DFT results

r²SCAN run on RuWNiCuAl4 (Fmm2) finished: volume of the unit cell = 857.6 Å³, number of formula units Z = 8